First-principles data

C21H25NO6 (No. 1) was studied in r2SCAN+rVV10 shifted to the HSE06 gap, where its refractive index at 589 nm (at 29° from c) equals 1.61, its refractive index at 589 nm (at 21° from a) equals 1.70 and its refractive index at 589 nm (at 51° from b) equals 1.79. Within r2SCAN+rVV10 shifted to the HSE06 gap, C17H13N (No. 15) is found to have a refractive index at 589 nm (at 5° from c) of 1.62, a refractive index at 589 nm (along b) of 1.97 and a refractive index at 589 nm (nearly perpendicular to the bc plane) of 2.17. Within r2SCAN shifted to the HSE06 gap, K2(PF6)Br (C2/m) is found to have a refractive index at 589 nm (nearly perpendicular to the ab plane) of 1.46, a refractive index at 589 nm (at 9° from a) of 1.48 and a refractive index at 589 nm (along b) of 1.48. Br3 P1 Pd1 (No. 12) was studied in r2SCAN+rVV10 shifted to the HSE06 gap, where its refractive index at 589 nm (nearly perpendicular to the bc plane) equals 2.17, its refractive index at 589 nm (along b) equals 2.36 and its refractive index at 589 nm (at 8° from c) equals 2.56. H12 Ir2 Ra3 (No. 164) was studied in r2SCAN shifted to the HSE06 gap, where its refractive index at 589 nm (across c) equals 2.04 and its refractive index at 589 nm (along c) equals 2.02. Ge1 Li2 Se4 Si1 (No. 31) was studied in r2SCAN shifted to the HSE06 gap, where its refractive index at 589 nm (along a) equals 4.15, its refractive index at 589 nm (along b) equals 2.55 and its refractive index at 589 nm (along c) equals 2.74. Within r2SCAN shifted to the HSE06 gap, Cu1 N1 Sr1 (No. 62) is found to have a refractive index at 589 nm (along a) of 2.84, a refractive index at 589 nm (along b) of 3.29 and a refractive index at 589 nm (along c) of 3.72. Within r2SCAN+rVV10 shifted to the HSE06 gap, C11H13NO3 (No. 4) is found to have a refractive index at 589 nm (at 26° from a) of 1.75, a refractive index at 589 nm (at 30° from c) of 1.77 and a refractive index at 589 nm (along b) of 1.80. Within r2SCAN+rVV10 shifted to the HSE06 gap, Cs1 Pd1 S3 U1 (No. 63) is found to have a refractive index at 589 nm (along a) of 2.36, a refractive index at 589 nm (along b) of 2.49 and a refractive index at 589 nm (along c) of 3.06. As2 Ba1 Bi1 Na3 Sr2 (No. 38) was studied in r2SCAN+rVV10 shifted to the HSE06 gap, where its refractive index at 589 nm (along a) equals 3.41, its refractive index at 589 nm (along b) equals 3.86 and its refractive index at 589 nm (along c) equals 3.74. Cl8 H2 K1 Pt1 (No. 2) was studied in r2SCAN+rVV10 shifted to the HSE06 gap, where its refractive index at 589 nm (at 17° from b) equals 1.38, its refractive index at 589 nm (nearly perpendicular to the ab plane) equals 1.97 and its refractive index at 589 nm (at 7° from a) equals 2.10. Rb2 S5 Th2 (No. 64) was studied in r2SCAN+rVV10 shifted to the HSE06 gap, where its refractive index at 589 nm (along a) equals 2.32, its refractive index at 589 nm (along b) equals 2.62 and its refractive index at 589 nm (along c) equals 2.62. Ge1 I2 Tb1 Tm1 (No. 156) was studied in r2SCAN+rVV10 shifted to the HSE06 gap, where its refractive index at 589 nm (across c) equals 2.74 and its refractive index at 589 nm (along c) equals 3.21. Within r2SCAN+rVV10 shifted to the HSE06 gap, C12H12FN5O3 (No. 2) is found to have a refractive index at 589 nm (at 37° from b) of 1.49, a refractive index at 589 nm (at 24° from a) of 1.93 and a refractive index at 589 nm (at 55° from b) of 2.03. Ca1 La1 Mo2 O8 (No. 82) was studied in r2SCAN+U shifted to the HSE06 gap, where its refractive index at 589 nm (across c) equals 2.16 and its refractive index at 589 nm (along c) equals 1.98. Within r2SCAN shifted to the HSE06 gap, Cr3 In1 S5 (No. 12) is found to have a refractive index at 589 nm (at 10° from c) of 3.60, a refractive index at 589 nm (at 42° from a) of 3.76 and a refractive index at 589 nm (along b) of 3.96. Within r2SCAN shifted to the HSE06 gap, F5 K1 O1 Rb2 Zr1 (No. 107) is found to have a refractive index at 589 nm (across c) of 1.48 and a refractive index at 589 nm (along c) of 1.56. Within r2SCAN+rVV10 shifted to the HSE06 gap, Br1 F6 Na1 (No. 12) is found to have a refractive index at 589 nm (at 35° from a) of 1.75, a refractive index at 589 nm (along b) of 1.78 and a refractive index at 589 nm (at 47° from c) of 1.81. Pb3 S6 Tl2 U1 (No. 12) was studied in r2SCAN+rVV10 shifted to the HSE06 gap, where its refractive index at 589 nm (along b) equals 3.11, its refractive index at 589 nm (at 18° from c) equals 3.13 and its refractive index at 589 nm (at 38° from a) equals 3.15. Within r2SCAN shifted to the HSE06 gap, La2 Mg1 O12 Sr2 Ti3 (No. 1) is found to have a refractive index at 589 nm (at 27° from a) of 2.22, a refractive index at 589 nm (at 27° from c) of 2.24 and a refractive index at 589 nm (at 6° from b) of 2.24. Within r2SCAN+rVV10 shifted to the HSE06 gap, α-Tl2Te2O5 is found to have a refractive index at 589 nm (at 48° from a) of 2.30, a refractive index at 589 nm (at 22° from c) of 2.40 and a refractive index at 589 nm (along b) of 2.47. C1 Cl2 Eu2 N2 (No. 12) was studied in r2SCAN shifted to the HSE06 gap, where its refractive index at 589 nm (at 25° from c) equals 1.88, its refractive index at 589 nm (along b) equals 1.90 and its refractive index at 589 nm (at 17° from a) equals 2.10. Within r2SCAN+rVV10 shifted to the HSE06 gap, C5H11F4N2P (No. 2) is found to have a refractive index at 589 nm (at 23° from c) of 1.52, a refractive index at 589 nm (at 46° from b) of 1.59 and a refractive index at 589 nm (at 35° from a) of 1.71. C8H7N3S2 (No. 19) was studied in r2SCAN+rVV10 shifted to the HSE06 gap, where its refractive index at 589 nm (along a) equals 2.08, its refractive index at 589 nm (along b) equals 2.65 and its refractive index at 589 nm (along c) equals 2.17.